- HgPtTeO$_6$ (space group #163): r2SCAN shifted to the HSE06 gap calculated absorption edge offset above E$_g$ 0.62 eV, threshold energy for direct absorption of 10 per micrometer 3.54 eV, α$_{dir}$(589 nm) 0.00 per μm, maximum theoretical PV efficiency for a 0.5-micrometer-thick absorber (direct absorption only) 4.9 %
- K₃Pr₂DyTe₆ (space group C2/m): r2SCAN+rVV10 shifted to the HSE06 gap (remark: 4f levels left out) calculated absorption edge offset above E$_g$ 0.80 eV, threshold energy for direct absorption of 10 per micrometer 2.80 eV, α$_{dir}$(589 nm) 0.00 per μm, maximum theoretical PV efficiency for a 0.5-micrometer-thick absorber (direct absorption only) 6.2 %
- Na$_2$TaNbSe$_4$ (space group #187): r2SCAN shifted to the HSE06 gap calculated absorption edge offset above E$_g$ 0.63 eV, threshold energy for direct absorption of 10 per micrometer 1.61 eV, α$_{dir}$(589 nm) 38 per μm, maximum theoretical PV efficiency for a 0.5-micrometer-thick absorber (direct absorption only) 15.7 %
- Hg5At2 (space group C2/m): r2SCAN shifted to the HSE06 gap+SOC calculated absorption edge offset above E$_g$ 0.51 eV, threshold energy for direct absorption of 10 per micrometer 1.26 eV, α$_{dir}$(589 nm) 52 per μm, maximum theoretical PV efficiency for a 0.5-micrometer-thick absorber (direct absorption only) 0.9 %
- YS$_2$Br$_2$ (space group #2): r2SCAN+rVV10 shifted to the HSE06 gap calculated absorption edge offset above E$_g$ 0.05 eV, threshold energy for direct absorption of 10 per micrometer 3.21 eV, α$_{dir}$(589 nm) 0.00 per μm, maximum theoretical PV efficiency for a 0.5-micrometer-thick absorber (direct absorption only) 8.4 %
- RbBaMnS$_4$ (space group #11): r2SCAN+rVV10 shifted to the HSE06 gap calculated absorption edge offset above E$_g$ 0.18 eV, threshold energy for direct absorption of 10 per micrometer 1.66 eV, α$_{dir}$(589 nm) 16 per μm, maximum theoretical PV efficiency for a 0.5-micrometer-thick absorber (direct absorption only) 29.3 %
- BaCaSn (space group P63mc): r2SCAN shifted to the HSE06 gap calculated absorption edge offset above E$_g$ 0.57 eV, threshold energy for direct absorption of 10 per micrometer 0.88 eV, α$_{dir}$(589 nm) 44 per μm, maximum theoretical PV efficiency for a 0.5-micrometer-thick absorber (direct absorption only) 0.8 %
- C5H5CuIN3O (space group C2/c): r2SCAN+rVV10 shifted to the HSE06 gap calculated absorption edge offset above E$_g$ 0.11 eV, α$_{dir}$(589 nm) 2.8 per μm, maximum theoretical PV efficiency for a 0.5-micrometer-thick absorber (direct absorption only) 25.8 %
- Sr4RhBr5 (space group C2/m): r2SCAN+rVV10 shifted to the HSE06 gap calculated absorption edge offset above E$_g$ 0.00 eV, threshold energy for direct absorption of 10 per micrometer 1.41 eV, maximum theoretical PV efficiency for a 0.5-micrometer-thick absorber (direct absorption only) 33.6 %
- Ba$_2$LaPaAs$_4$ (space group #10): r2SCAN shifted to the HSE06 gap+SOC calculated absorption edge offset above E$_g$ 0.30 eV, threshold energy for direct absorption of 10 per micrometer 1.25 eV, α$_{dir}$(589 nm) 28 per μm, maximum theoretical PV efficiency for a 0.5-micrometer-thick absorber (direct absorption only) 10.1 %
- GeP (space group #36): r2SCAN+rVV10 shifted to the HSE06 gap calculated absorption edge offset above E$_g$ 0.66 eV, threshold energy for direct absorption of 10 per micrometer 2.66 eV, α$_{dir}$(589 nm) 1.2 per μm, maximum theoretical PV efficiency for a 0.5-micrometer-thick absorber (direct absorption only) 14.3 %
- CoAu2InO6 (space group C2/c): r2SCAN+U shifted to the HSE06 gap calculated absorption edge offset above E$_g$ 0.41 eV, threshold energy for direct absorption of 10 per micrometer 3.66 eV, α$_{dir}$(589 nm) 0.00 per μm, maximum theoretical PV efficiency for a 0.5-micrometer-thick absorber (direct absorption only) 4.7 %
- FrCuO (space group #63): r2SCAN+rVV10 shifted to the HSE06 gap calculated absorption edge offset above E$_g$ 0.02 eV
- Mn$_2$Sn$_3$O$_8$ (space group #12): r2SCAN+U shifted to the HSE06 gap calculated absorption edge offset above E$_g$ 1.09 eV, threshold energy for direct absorption of 10 per micrometer 5.07 eV, α$_{dir}$(589 nm) 0.00 per μm, maximum theoretical PV efficiency for a 0.5-micrometer-thick absorber (direct absorption only) 3.5 %
- Zr2FePdBi2 (space group I-42d): r2SCAN shifted to the HSE06 gap calculated absorption edge offset above E$_g$ 0.61 eV, threshold energy for direct absorption of 10 per micrometer 1.77 eV, α$_{dir}$(589 nm) 62 per μm, maximum theoretical PV efficiency for a 0.5-micrometer-thick absorber (direct absorption only) 16.8 %
- TlAg2CdCl8 (space group P2/m): r2SCAN+rVV10 shifted to the HSE06 gap calculated absorption edge offset above E$_g$ 0.01 eV, threshold energy for direct absorption of 10 per micrometer 0.61 eV, α$_{dir}$(589 nm) 15 per μm, maximum theoretical PV efficiency for a 0.5-micrometer-thick absorber (direct absorption only) 14.3 %
- LiMg$_2$InTe$_4$ (space group #121): r2SCAN+rVV10 shifted to the HSE06 gap calculated absorption edge offset above E$_g$ 0.05 eV, threshold energy for direct absorption of 10 per micrometer 3.08 eV, α$_{dir}$(589 nm) 0.00 per μm, maximum theoretical PV efficiency for a 0.5-micrometer-thick absorber (direct absorption only) 8.3 %
- V$_5$Sb(PO$_4$)$_6$ (space group #1): r2SCAN+U shifted to the HSE06 gap calculated absorption edge offset above E$_g$ 0.01 eV, threshold energy for direct absorption of 10 per micrometer 1.49 eV, α$_{dir}$(589 nm) 0.13 per μm, maximum theoretical PV efficiency for a 0.5-micrometer-thick absorber (direct absorption only) 14.9 %
- Na$_3$NiPd$_3$O$_8$ (space group #12): r2SCAN+U shifted to the HSE06 gap calculated absorption edge offset above E$_g$ 0.31 eV, threshold energy for direct absorption of 10 per micrometer 2.52 eV, α$_{dir}$(589 nm) 0.66 per μm, maximum theoretical PV efficiency for a 0.5-micrometer-thick absorber (direct absorption only) 16.9 %
- 4H-SnSe$_2$ (space group #186): r2SCAN+rVV10 shifted to the HSE06 gap calculated absorption edge offset above E$_g$ 0.69 eV, threshold energy for direct absorption of 10 per micrometer 2.19 eV, α$_{dir}$(589 nm) 7.1 per μm, maximum theoretical PV efficiency for a 0.5-micrometer-thick absorber (direct absorption only) 16.4 %
- CaAs$_4$ (space group #92): r2SCAN+rVV10 shifted to the HSE06 gap calculated absorption edge offset above E$_g$ 0.13 eV, threshold energy for direct absorption of 10 per micrometer 2.38 eV, α$_{dir}$(589 nm) 3.7 per μm, maximum theoretical PV efficiency for a 0.5-micrometer-thick absorber (direct absorption only) 23.6 %
- InI (space group Cmcm): r2SCAN+rVV10 shifted to the HSE06 gap calculated absorption edge offset above E$_g$ 0.24 eV, threshold energy for direct absorption of 10 per micrometer 2.30 eV, α$_{dir}$(589 nm) 3.5 per μm, maximum theoretical PV efficiency for a 0.5-micrometer-thick absorber (direct absorption only) 23.3 %
- RaZn$_2$As$_2$ (space group #139): r2SCAN shifted to the HSE06 gap calculated absorption edge offset above E$_g$ 0.56 eV, threshold energy for direct absorption of 10 per micrometer 2.47 eV, α$_{dir}$(589 nm) 5.0 per μm, maximum theoretical PV efficiency for a 0.5-micrometer-thick absorber (direct absorption only) 8.2 %
- Cs$_2$PdTeS (space group #44): r2SCAN+rVV10 shifted to the HSE06 gap calculated absorption edge offset above E$_g$ 0.65 eV, threshold energy for direct absorption of 10 per micrometer 2.63 eV, α$_{dir}$(589 nm) 0.00 per μm, maximum theoretical PV efficiency for a 0.5-micrometer-thick absorber (direct absorption only) 8.9 %